Computed values

When CsCr(NH3)6(ClO4)2Cl2 (space group R-3) is calculated with r2SCAN+SOC, the mL(Cr) with spins along the c direction is -0.021 μB and the orbital moment per Cr atom (M ∥ a) is -0.021 μB.